First-principles data

| formula | symmetry | system | method | remark | result |
|---|---|---|---|---|---|
| AlSiSe | R-3m | - | r²SCAN + spin-orbit coupling | - | relaxation-time-normalized electrical conductivity of the undoped crystal at 900 K 0.0018 ×10¹⁸ per Ω m s |
| pyrite-type GeN2 | Pa-3 | holes | r²SCAN + spin-orbit coupling | - | Seebeck coefficient at 600 K and a carrier concentration of 1e+18 cm⁻³ 670 μV K⁻¹; Seebeck coefficient at 600 K and a carrier concentration of 1e+19 cm⁻³ 471 μV K⁻¹; Seebeck coefficient at 600 K and a carrier concentration of 1e+20 cm⁻³ 276 μV K⁻¹; Seebeck coefficient at 600 K and a carrier concentration of 1e+21 cm⁻³ 103 μV K⁻¹ |
| C22H32Na2O16 | P-1 | - | r²SCAN+rVV10 | - | electron m* (∥ a) 2.6 m_0 |
| GaSiTe3 | P-31m | holes | HSE06 + spin-orbit coupling | - | Seebeck coefficient at 600 K and a carrier concentration of 1e+18 cm⁻³ 238 μV K⁻¹; Seebeck coefficient at 600 K and a carrier concentration of 1e+19 cm⁻³ 320 μV K⁻¹; Seebeck coefficient at 600 K and a carrier concentration of 1e+20 cm⁻³ 182 μV K⁻¹; Seebeck coefficient at 600 K and a carrier concentration of 1e+21 cm⁻³ 103 μV K⁻¹ |
| Li2AgPtCl8 | P-1 | - | r²SCAN shifted to the HSE06 gap | - | theoretical absorption onset relative to the band gap 0.02 eV; direct absorption onset at α = 10 μm⁻¹ 1.38 eV; direct contribution to the absorption coefficient at 589 nm 0.16 per μm; ideal solar cell efficiency for a 0.5 μm thick absorber with direct absorption only 27.8 % |
| MnSc2UO8 | Cmmm | - | r²SCAN+U | - | conduction-band effective mass along c 1.5 m_0; electron m* (∥ a) 2.9 m_0; electron effective mass along b 2.9 m_0 |
| Pm-3m SrZrO3(110) on P21/c As2S3(010) | - | - | r²SCAN+rVV10 | - | W_sep 0.699 J/m2; minimum atom–atom distance between film and substrate 1.82 angstrom; interface dipole barrier -0.991 eV |
| Sr3CaIr2O9 | P21/c | - | r2SCAN | - | C44 68.2 GPa; C55 69.1 GPa; C66 75.9 GPa; C15 5.5 GPa; C25 -21.8 GPa; C35 15.4 GPa |
| Pt8NiPd | P4/m | +1.6% biaxial strain in the (001) plane | r2SCAN | - | half-trace of the in-plane stress tensor (compression negative) 3.261 GPa |
| AgInSnO4 | I-4 | - | rVV10 | - | theoretical energy band gap 0.00 eV |
| In4GaP4As | Imm2 | - | PET-MAD-S 1.6 (machine-learned potential) | - | Debye temperature from elastic wave velocities 294.9 K |
| potassium tetraperoxoniobate (K3Nb(O2)4) | I-42m | electrons | HSE06 + spin-orbit coupling | - | Seebeck coefficient at 900 K and a carrier concentration of 1e+18 cm⁻³ -741 μV K⁻¹; Seebeck coefficient at 900 K and a carrier concentration of 1e+19 cm⁻³ -542 μV K⁻¹; Seebeck coefficient at 900 K and a carrier concentration of 1e+20 cm⁻³ -344 μV K⁻¹; Seebeck coefficient at 900 K and a carrier concentration of 1e+21 cm⁻³ -147 μV K⁻¹ |
| TlMgAuSe2 | P2/c | - | HSE06 | - | theoretical energy band gap 1.81 eV |
| BaMgO2 | P3121 | neutral barium vacancy, pure-element reservoirs, 36-atom supercell | WC | doubtful: it includes the strain energy of another functional's geometry | formation energy E_f 8.36 eV |
| Rb3BS3 | P21/c | - | r²SCAN+rVV10 | - | VB1–VB2 splitting 0.00 eV |
| La6AlSe5 | C2/m | - | r²SCAN+rVV10 | - | reflectivity at 450 nm 21 %; reflectivity at 550 nm 30 %; reflectivity at 633 nm 29 %; reflectivity at 650 nm 30 % |